NaHgIn [P63/mmc, hexagonal] by r²SCAN -> volume of the unit cell 147.3 Å³, number of atoms in the cell 6
TiAu2Cd [Fm-3m, cubic] by PBEsol -> volume of the unit cell (Z = 4) 276.3 Å³, volume per atom 17.27 Å³
Ti2PtPd [Cmmm, orthorhombic] by MACE-MPA-0 (machine-learned potential) -> volume of the unit cell 124.9 Å³, number of atoms in the cell 8
EuY3S4 [Pmmm, orthorhombic] by r²SCAN -> volume of the unit cell 175.0 Å³, number of atoms in the cell 8